{"compound": "PtTeSe4", "space_group": "No. 12", "system": "Nb incorporated on the Te sublattice (Nb_Te)", "method": "r2SCAN+rVV10 with HSE06 band edges", "(+1/-1) thermodynamic transition level above the valence band edge [eV]": 0.27, "(+1/-1) thermodynamic transition level below the conduction band edge [eV]": 0.15}
{"compound": "β-Si3N4", "space_group": "No. 176", "system": "Al–Hf defect pair (Al_Si–Hf_Si)", "method": "r2SCAN meta-GGA", "remark": "some electrons of Al_Si–Hf_Si(-2) may be the host's own", "(-1/-2) thermodynamic transition level above the valence band edge [eV]": 4.57}
{"compound": "YB3H12", "space_group": "No. 226", "system": "H vacancy (V_H)", "method": "HSE06 hybrid DFT", "(+1/0) thermodynamic transition level above the valence band edge [eV]": 4.06, "(+1/0) thermodynamic transition level below the conduction band edge [eV]": 1.83, "(0/-1) thermodynamic transition level above the valence band edge [eV]": 5.35, "(0/-1) thermodynamic transition level below the conduction band edge [eV]": 0.54}
{"compound": "NbInO4", "space_group": "No. 13", "system": "In vacancy (V_In)", "method": "r2SCAN with HSE06 band edges", "remark": "further charges may be stable", "(+2/+1) thermodynamic transition level above the valence band edge [eV]": 1.41, "(+2/+1) thermodynamic transition level below the conduction band edge [eV]": 3.40, "(+1/-3) thermodynamic transition level above the valence band edge [eV]": 1.60, "(+1/-3) thermodynamic transition level below the conduction band edge [eV]": 3.21}
{"compound": "Sn3GeO8", "space_group": "No. 71", "system": "interstitial H (H_i)", "method": "DD-RSH-CAM", "(+1/0) thermodynamic transition level above the valence band edge [eV]": 4.18, "(+1/0) thermodynamic transition level below the conduction band edge [eV]": 0.02}
{"compound": "GaScMgO4", "space_group": "No. 74", "system": "N incorporated on the O sublattice (N_O), Wyckoff site 8i, x = 0.24, y = 0.25, z = 0.0", "method": "HSE06 hybrid DFT", "(+1/0) thermodynamic transition level above the valence band edge [eV]": 1.31, "(+1/0) thermodynamic transition level below the conduction band edge [eV]": 3.47, "(0/-1) thermodynamic transition level above the valence band edge [eV]": 2.27, "(0/-1) thermodynamic transition level below the conduction band edge [eV]": 2.51}
{"compound": "luzonite-type AlGa3As4", "system": "Mn incorporated on the Ga sublattice (Mn_Ga)", "method": "HSE06 hybrid DFT", "(0/-1) thermodynamic transition level above the valence band edge [eV]": 0.05, "(0/-1) thermodynamic transition level below the conduction band edge [eV]": 1.61}
{"compound": "TiZrBa2O6", "space_group": "No. 225", "system": "Ba vacancy (V_Ba)", "method": "DD-RSH-CAM", "(+2/+1) thermodynamic transition level above the valence band edge [eV]": 1.01, "(+2/+1) thermodynamic transition level below the conduction band edge [eV]": 3.87}
{"compound": "carlfriesite (CaTe3O8)", "system": "Cl incorporated on the O sublattice (Cl_O), 8f (0.1, 0.24, 0.12)", "method": "DD-RSH-CAM", "(+1/-1) thermodynamic transition level above the valence band edge [eV]": 3.15, "(+1/-1) thermodynamic transition level below the conduction band edge [eV]": 1.52}
{"compound": "ThNBr", "space_group": "P4/nmm", "system": "S on N's site", "method": "r2SCAN+rVV10 with HSE06 band edges", "(+1/0) thermodynamic transition level above the valence band edge [eV]": 3.60, "(+1/0) thermodynamic transition level below the conduction band edge [eV]": 0.02}
{"compound": "Al3GaSb4", "space_group": "No. 215", "system": "Sb-on-Ga antisite (Sb_Ga)", "method": "HSE06 hybrid DFT", "remark": "further charges may be stable", "(+2/+1) thermodynamic transition level above the valence band edge [eV]": 0.49, "(+2/+1) thermodynamic transition level below the conduction band edge [eV]": 0.63, "(+1/0) thermodynamic transition level above the valence band edge [eV]": 0.86, "(+1/0) thermodynamic transition level below the conduction band edge [eV]": 0.27}
{"compound": "α-quartz SiO2", "space_group": "No. 154", "system": "C–Ga defect pair (C_O–Ga_Si)", "method": "r2SCAN meta-GGA", "remark": "C_O–Ga_Si(+3) can rearrange into a lower defect; C_O–Ga_Si(+3) may not be converged; C_O–Ga_Si(+1) has rearranged away from the named sites; C_O–Ga_Si can rearrange into a lower defect; the host may rearrange around C_O–Ga_Si(+3)", "(+3/+1) thermodynamic transition level above the valence band edge [eV]": 0.82}
{"compound": "BaSr3O4", "space_group": "Cmmm", "system": "V on Sr's site, site 2b at 0.5 0 0", "method": "r2SCAN with HSE06 band edges", "(+3/+2) thermodynamic transition level above the valence band edge [eV]": 1.91, "(+3/+2) thermodynamic transition level below the conduction band edge [eV]": 2.26, "(+2/+1) thermodynamic transition level above the valence band edge [eV]": 2.84, "(+1/0) thermodynamic transition level above the valence band edge [eV]": 3.26}
{"compound": "Ga2Ag2TeSe3", "space_group": "No. 5", "system": "Se vacancy (V_Se), direct coordinates 0.25 0.23 0.29, Wyckoff symbol 4c", "method": "DD-RSH-CAM", "(+2/0) thermodynamic transition level above the valence band edge [eV]": 0.59, "(+2/0) thermodynamic transition level below the conduction band edge [eV]": 1.16, "(0/-1) thermodynamic transition level above the valence band edge [eV]": 1.31, "(0/-1) thermodynamic transition level below the conduction band edge [eV]": 0.44, "(-1/-2) thermodynamic transition level above the valence band edge [eV]": 1.69, "(-1/-2) thermodynamic transition level below the conduction band edge [eV]": 0.06}
{"compound": "IrS2", "space_group": "Pnma", "system": "F on S's site, site 4c at 0.49 0.25 0.72", "method": "HSE06 hybrid DFT", "(+1/0) thermodynamic transition level above the valence band edge [eV]": 0.89, "(+1/0) thermodynamic transition level below the conduction band edge [eV]": 0.24, "(0/-1) thermodynamic transition level above the valence band edge [eV]": 1.07, "(0/-1) thermodynamic transition level below the conduction band edge [eV]": 0.06}
{"compound": "PdTa2S6", "space_group": "No. 12", "system": "Cl incorporated on the S sublattice (Cl_S), Wyckoff site 4i, x = 0.34, y = 0, z = 0.46", "method": "r2SCAN+rVV10 with HSE06 band edges", "(+1/0) thermodynamic transition level above the valence band edge [eV]": 0.29, "(+1/0) thermodynamic transition level below the conduction band edge [eV]": 0.02}